wurtzite-derived Mg2PN3 by r²SCAN+rVV10 => shear modulus 94 GPa, Young's modulus 237 GPa
SrCuSn2 [Cmcm], dilute As solute by r2SCAN (remark: it replaces Sn) => heat of solution at saturation 0.60 eV, change of volume -9.6 Å³ per solute atom